Task: estimate the DFT-PBEsol result for AlYO3 (space group R32, rhombohedral).
Answer: unit cell volume (hexagonal axes, 30 atoms) 339.4 Å³ and volume per atom 11.31 Å³

Q: What does DFT (LDA) give for RuHfSr2O6 (space group P4/mbm, tetragonal)?
A: The unit cell volume (20 atoms) is 244.6 Å³ and the volume per atom is 12.23 Å³.

Task: estimate the DFT-PBEsol result for Nb3TiCN3 (space group R3m, rhombohedral).
Answer: unit cell volume (hexagonal axes) 248.8 Å³ and number of formula units Z 3

Q: What does DFT-PBE give for SrSi2 (space group P4332)?
A: The unit cell volume is 282.5 Å³, the number of formula units Z is 4 and the volume per atom is 23.54 Å³.

Q: What does DFT-r2SCAN give for Ga3Rh4Si (space group R3, rhombohedral)?
A: The unit cell volume (hexagonal axes, 24 atoms) is 330.5 Å³.

Q: What does DFT-r2SCAN give for Sc3GaN4 (space group R3m)?
A: The unit cell volume (hexagonal axes) is 278.4 Å³ and the number of formula units Z is 3.

Task: estimate the DFT-r2SCAN result for MoTiGe2Si2 (space group Amm2, orthorhombic).
Answer: unit cell volume 174.5 Å³ and number of formula units Z 2

Task: estimate the DFT-PBE result for Ga2InAlS6 (space group R3, rhombohedral).
Answer: unit cell volume (hexagonal axes) 583.5 Å³ and number of formula units Z 3

Task: estimate the DFT-PBE result for Zn3Cd2S4Se (space group R3m, rhombohedral).
Answer: unit cell volume (hexagonal axes) 695.1 Å³ and number of atoms in the cell 30

Task: estimate the SevenNet-l3i5 (machine-learned potential) result for Y2Ni2Sn (space group Immm).
Answer: unit cell volume 201.1 Å³ and number of formula units Z 2

Q: What does DFT-PBEsol give for BaCs (space group C2/m, monoclinic)?
A: The unit cell volume is 1226 Å³ and the number of formula units Z is 8.

Q: What does r²SCAN+rVV10 give for GeRuTeO7 (space group P21/c)?
A: The unit cell volume is 412.4 Å³, the number of atoms in the cell is 40 and the volume per atom is 10.31 Å³.

Q: What does DFT-PBEsol give for hcp Al (space group P63/mmc)?
A: The unit cell volume (2 atoms) is 32.58 Å³.

Q: What does DFT-PBEsol give for PtSrP6 (space group C2/m, monoclinic)?
A: The unit cell volume (Z = 2) is 332.0 Å³.

Q: What does DFT-r2SCAN give for GaPtMn6 (space group P4/mmm, tetragonal)?
A: The unit cell volume (Z = 1) is 115.2 Å³.

Task: estimate the DFT-PBEsol result for MgIn2Se4 (space group I422).
Answer: unit cell volume (14 atoms) 355.5 Å³ and volume per atom 25.40 Å³

Task: estimate the DFT-PBEsol result for La2AlSi2 (space group Immm).
Answer: unit cell volume (10 atoms) 226.8 Å³

Task: estimate the PET-OMat-S (machine-learned potential) result for Be2Cd3Te5 (space group I-4m2).
Answer: unit cell volume 607.2 Å³, number of formula units Z 2 and volume per atom 30.36 Å³

Q: What does r²SCAN+rVV10 give for RbBr3 (space group R-3m, rhombohedral)?
A: The unit cell volume (hexagonal axes) is 608.3 Å³ and the number of formula units Z is 3.

Task: estimate the DFT (LDA) result for ScPd2In2 (space group P-3m1).
Answer: unit cell volume 94.26 Å³ and number of atoms in the cell 5

Task: estimate the DFT-PBE result for TiGe3O8 (space group Immm, orthorhombic).
Answer: unit cell volume 240.4 Å³ and number of formula units Z 2

Task: estimate the DFT-PBEsol result for LiC2S2 (space group C2/m, monoclinic).
Answer: unit cell volume 359.8 Å³, number of atoms in the cell 20 and volume per atom 17.99 Å³

Q: What does DFT-PBE give for Hf2CN (space group P-3m1, trigonal)?
A: The unit cell volume (Z = 1) is 48.89 Å³ and the volume per atom is 12.22 Å³.

Task: estimate the DFT-PBEsol result for MgLiBO3 (space group C2/c, monoclinic).
Answer: unit cell volume (24 atoms) 216.0 Å³ and volume per atom 8.998 Å³

Q: What does DFT-PBEsol give for PdPtCo2 (space group Pmmm, orthorhombic)?
A: The unit cell volume is 51.50 Å³ and the number of atoms in the cell is 4.

Q: What does DFT-PBEsol give for NaCsPH (space group P3m1, trigonal)?
A: The unit cell volume (4 atoms) is 105.0 Å³ and the volume per atom is 26.25 Å³.

Q: What does rVV10 give for WOBr3 (space group C2/m, monoclinic)?
A: The unit cell volume is 503.6 Å³, the number of formula units Z is 4 and the volume per atom is 25.18 Å³.

Task: estimate the DFT-PBEsol result for Ir2CrMn (space group P2/m, monoclinic).
Answer: unit cell volume (8 atoms) 99.52 Å³ and volume per atom 12.44 Å³

Task: estimate the DFT-PBEsol result for BiPd2IrSbTe (space group Pnma, orthorhombic).
Answer: unit cell volume 499.4 Å³, number of atoms in the cell 24 and volume per atom 20.81 Å³

Task: estimate the DFT-r2SCAN result for GaRe5 (space group Cmmm, orthorhombic).
Answer: unit cell volume 176.0 Å³ and number of formula units Z 2

Q: What does r²SCAN+rVV10 give for B8 FeO (space group P63/mmc)?
A: The unit cell volume is 36.80 Å³ and the number of formula units Z is 2.

Q: What does BEEF-vdW give for MoAu4 (space group R-3m)?
A: The unit cell volume (hexagonal axes, 15 atoms) is 268.6 Å³.